First-principles data

Crystal & Symmetry & Theory & Remark & Result \\
\hline
monoclinic cobalt diantimonide & - & HSE06 with spin–orbit coupling & - & thermopower S at 300 K (undoped, direction of third-highest electrical conductivity) 35 uV/K; thermopower S at 600 K (undoped, direction of third-highest electrical conductivity) 52 uV/K; thermopower S at 900 K (undoped, direction of third-highest electrical conductivity) 62 uV/K \\
tetragonal HgZnSe2 & I-42d & r2SCAN with spin–orbit coupling & The undoped crystal's own electrons and holes change the coefficient by 10 μV/K or more up to 10¹⁸ per cm³ at 600 K and up to 10¹⁹ at 900 K, and the second set's often at heavier doping and lower temperature too. Those values, of which some even have their sign reversed, hang on the gap, and on giving electrons and holes the same relaxation time. r2SCAN usually makes a gap too narrow. HSE06 gives these bands a gap of 0.92 eV & intrinsic Seebeck coefficient at 300 K -558 uV/K; intrinsic Seebeck coefficient at 600 K -271 uV/K; intrinsic Seebeck coefficient at 900 K -179 uV/K \\
rhombohedral Cd5SeS4 & R3m & HSE06 with spin–orbit coupling & - & thermoelectric power of the undoped crystal parallel to the a axis at 900 K -537 uV/K; Seebeck coefficient along c at zero doping and T = 900 K -995 uV/K \\
tetragonal HfCuGe & I4/mmm & HSE06 with spin–orbit coupling & - & thermoelectric power of the undoped crystal parallel to the a axis at 300 K -3 uV/K; thermoelectric power of the undoped crystal parallel to the a axis at 600 K -5 uV/K; thermoelectric power of the undoped crystal parallel to the a axis at 900 K -7 uV/K; Seebeck coefficient along c at zero doping and T = 300 K 1 uV/K; Seebeck coefficient along c at zero doping and T = 600 K 4 uV/K; Seebeck coefficient along c at zero doping and T = 900 K 9 uV/K \\
monoclinic K2Ag4S3 & C2/m & r2SCAN with spin–orbit coupling & The undoped crystal's own electrons and holes change the coefficient by 10 μV/K or more up to 10¹⁹ per cm³ at 600 K and up to 10¹⁹ at 900 K, and the second set's often at heavier doping and lower temperature too. Those values hang on the gap, and on giving electrons and holes the same relaxation time. r2SCAN usually makes a gap too narrow. HSE06 gives these bands a gap of 0.88 eV & intrinsic Seebeck coefficient at 300 K -60 uV/K; intrinsic Seebeck coefficient at 600 K -16 uV/K \\
orthorhombic MgTa2N4 & Cmcm & HSE06 with spin–orbit coupling & - & intrinsic Seebeck coefficient at 900 K -82 uV/K \\
hexagonal calcium hydride & - & r2SCAN with spin–orbit coupling & - & thermoelectric power of the undoped crystal parallel to the a axis at 600 K 489 uV/K; thermoelectric power of the undoped crystal parallel to the a axis at 900 K 326 uV/K; Seebeck coefficient along c at zero doping and T = 600 K -794 uV/K; Seebeck coefficient along c at zero doping and T = 900 K -568 uV/K \\
rhombohedral SrAl2Sb2 & R-3m & HSE06 with spin–orbit coupling & - & intrinsic Seebeck coefficient at 300 K 53 uV/K; intrinsic Seebeck coefficient at 900 K -36 uV/K \\
monoclinic Ag5AuF6 & C2/m & r2SCAN with spin–orbit coupling & The undoped crystal's own electrons and holes change the coefficient by 10 μV/K or more up to 10¹⁸ per cm³ at 600 K and up to 10²⁰ at 900 K, and the second set's often at heavier doping and lower temperature too. Those values, of which some even have their sign reversed, hang on the gap, and on giving electrons and holes the same relaxation time. r2SCAN usually makes a gap too narrow. HSE06 gives these bands a gap of 1.76 eV & intrinsic Seebeck coefficient at 600 K -268 uV/K; intrinsic Seebeck coefficient at 900 K -252 uV/K \\
orthorhombic TiPdGe & Pnma & r2SCAN with spin–orbit coupling & The undoped crystal's own electrons and holes change the coefficient by 10 μV/K or more up to 10²⁰ per cm³ at 300 K, up to 10²¹ at 600 K and up to 10²¹ at 900 K, and the second set's often at heavier doping and lower temperature too. Those values hang on the overlap, and on giving electrons and holes the same relaxation time. HSE06 gives these bands no gap & Seebeck coefficient along c at zero doping and T = 300 K 23 uV/K; Seebeck coefficient along c at zero doping and T = 600 K 11 uV/K; Seebeck coefficient along c at zero doping and T = 900 K -7 uV/K \\
tetragonal YIrSi3 & I4mm & r2SCAN with spin–orbit coupling & The undoped crystal's own electrons and holes change the coefficient by 10 μV/K or more up to 10²¹ per cm³ at 300 K, up to 10²¹ at 600 K and up to 10²¹ at 900 K, and the second set's often at heavier doping and lower temperature too. Those values hang on the overlap, and on giving electrons and holes the same relaxation time. HSE06 gives these bands no gap & intrinsic Seebeck coefficient at 300 K 2 uV/K; intrinsic Seebeck coefficient at 600 K 3 uV/K; intrinsic Seebeck coefficient at 900 K 4 uV/K \\
cubic SmN (samarium mononitride) & Fm-3m & r2SCAN with spin–orbit coupling & The undoped crystal's own electrons and holes change the coefficient by 10 μV/K or more up to 10¹⁹ per cm³ at 300 K, up to 10²⁰ at 600 K and up to 10²⁰ at 900 K, and the second set's often at heavier doping and lower temperature too. Those values, of which some even have their sign reversed, hang on the gap, and on giving electrons and holes the same relaxation time. r2SCAN usually makes a gap too narrow. In the DFT code and without spin-orbit coupling, HSE06 gives these bands a gap of 0.65 eV & intrinsic Seebeck coefficient at 300 K -207 uV/K; intrinsic Seebeck coefficient at 600 K -100 uV/K; intrinsic Seebeck coefficient at 900 K -59 uV/K \\
monoclinic AgCdInSe3 & Cm & r2SCAN with spin–orbit coupling & The undoped crystal's own electrons and holes change the coefficient by 10 μV/K or more up to 10¹⁸ per cm³ at 300 K, up to 10¹⁹ at 600 K and up to 10²⁰ at 900 K, and the second set's often at heavier doping and lower temperature too. Those values, of which some even have their sign reversed, hang on the gap, and on giving electrons and holes the same relaxation time. r2SCAN usually makes a gap too narrow. HSE06 gives these bands a gap of 0.71 eV & intrinsic Seebeck coefficient at 300 K -210 uV/K; intrinsic Seebeck coefficient at 600 K -109 uV/K; intrinsic Seebeck coefficient at 900 K -84 uV/K \\
rhombohedral YInS2 & R3m & r2SCAN with spin–orbit coupling & - & thermoelectric power of the undoped crystal parallel to the a axis at 900 K 18 uV/K; Seebeck coefficient along c at zero doping and T = 600 K 704 uV/K; Seebeck coefficient along c at zero doping and T = 900 K 544 uV/K \\
cubic antiperovskite Ca3PN & - & r2SCAN with spin–orbit coupling & - & intrinsic Seebeck coefficient at 600 K -74 uV/K; intrinsic Seebeck coefficient at 900 K -59 uV/K \\
triclinic Sb8Se9S3 & P-1 & HSE06 & - & intrinsic Seebeck coefficient along the direction of highest electrical conductivity at 900 K -719 uV/K; thermopower S at 900 K (undoped, direction of second-highest electrical conductivity) -84 uV/K; thermopower S at 900 K (undoped, direction of third-highest electrical conductivity) -103 uV/K \\
2H-molybdenum(IV) sulfide & P63/mmc & HSE06 with spin–orbit coupling & - & thermoelectric power of the undoped crystal parallel to the a axis at 900 K -140 uV/K \\
orthorhombic NaLi3Si6 & Pnma & HSE06 with spin–orbit coupling & - & thermoelectric power of the undoped crystal parallel to the a axis at 300 K 616 uV/K; thermoelectric power of the undoped crystal parallel to the a axis at 600 K 302 uV/K; thermoelectric power of the undoped crystal parallel to the a axis at 900 K 208 uV/K; intrinsic Seebeck coefficient along the b axis at 300 K -512 uV/K; intrinsic Seebeck coefficient along the b axis at 600 K -307 uV/K; intrinsic Seebeck coefficient along the b axis at 900 K -240 uV/K \\
marcasite-type OsAs2 & - & HSE06 with spin–orbit coupling & - & thermoelectric power of the undoped crystal parallel to the a axis at 600 K -180 uV/K; thermoelectric power of the undoped crystal parallel to the a axis at 900 K -149 uV/K; intrinsic Seebeck coefficient along the b axis at 600 K -164 uV/K; intrinsic Seebeck coefficient along the b axis at 900 K -160 uV/K; Seebeck coefficient along c at zero doping and T = 600 K -404 uV/K; Seebeck coefficient along c at zero doping and T = 900 K -355 uV/K \\
triclinic InSe3 & P1 & HSE06 with spin–orbit coupling & - & intrinsic Seebeck coefficient along the direction of highest electrical conductivity at 900 K -772 uV/K; thermopower S at 900 K (undoped, direction of second-highest electrical conductivity) -114 uV/K; thermopower S at 900 K (undoped, direction of third-highest electrical conductivity) -654 uV/K \\
hexagonal CsMo3Se3 & P63/m & HSE06 with spin–orbit coupling & - & thermoelectric power of the undoped crystal parallel to the a axis at 300 K 26 uV/K; thermoelectric power of the undoped crystal parallel to the a axis at 600 K -1 uV/K; thermoelectric power of the undoped crystal parallel to the a axis at 900 K -102 uV/K; Seebeck coefficient along c at zero doping and T = 300 K -1 uV/K; Seebeck coefficient along c at zero doping and T = 600 K -3 uV/K; Seebeck coefficient along c at zero doping and T = 900 K -4 uV/K \\
monoclinic HfZrS6 & Pm & r2SCAN with spin–orbit coupling & - & intrinsic Seebeck coefficient along the direction of highest electrical conductivity at 900 K -264 uV/K; thermopower S at 900 K (undoped, direction of second-highest electrical conductivity) -462 uV/K; thermopower S at 900 K (undoped, direction of third-highest electrical conductivity) 766 uV/K \\
monoclinic MgPtAu2O4 & P2/m & r2SCAN with spin–orbit coupling & The undoped crystal's own electrons and holes change the coefficient by 10 μV/K or more up to 10¹⁹ per cm³ at 300 K, up to 10¹⁹ at 600 K and up to 10²⁰ at 900 K, and the second set's often at heavier doping and lower temperature too. Those values hang on the gap, and on giving electrons and holes the same relaxation time. r2SCAN usually makes a gap too narrow. HSE06 gives these bands a gap of 0.75 eV & intrinsic Seebeck coefficient at 300 K 64 uV/K; intrinsic Seebeck coefficient at 600 K 32 uV/K; intrinsic Seebeck coefficient at 900 K 15 uV/K \\
CuAu-I InAlAs2 & - & HSE06 with spin–orbit coupling & - & intrinsic Seebeck coefficient at 900 K -521 uV/K \\